First-principles data

[r2SCAN+rVV10] glassy GePSe (atomic ratio Ge:P:Se = 30:10:60) (remark: a learned potential made the glass): harmonic heat capacity at 100 K = 0.221 J/(g K), harmonic heat capacity at 150 K = 0.271 J/(g K), harmonic heat capacity at 200 K = 0.298 J/(g K), harmonic heat capacity at 250 K = 0.313 J/(g K), harmonic heat capacity at 300 K = 0.322 J/(g K), harmonic heat capacity at 400 K = 0.331 J/(g K)
[r2SCAN+rVV10] amorphous Ge27Si20Te53 (remark: a learned potential made the glass): harmonic heat capacity at 500 K = 0.262 J/(g K), harmonic heat capacity at 600 K = 0.264 J/(g K)
[r2SCAN+rVV10] glassy aluminum yttrium oxide (Al0.6Y0.4O1.5) (remark: a learned potential made the glass): harmonic heat capacity at 500 K = 0.711 J/(g K), harmonic heat capacity at 600 K = 0.742 J/(g K)
[r2SCAN+rVV10] amorphous Sn73Zr27 oxide (remark: a learned potential made the glass): harmonic heat capacity at 100 K = 0.159 J/(g K), harmonic heat capacity at 150 K = 0.243 J/(g K), harmonic heat capacity at 200 K = 0.308 J/(g K), harmonic heat capacity at 250 K = 0.357 J/(g K), harmonic heat capacity at 300 K = 0.394 J/(g K), harmonic heat capacity at 400 K = 0.440 J/(g K)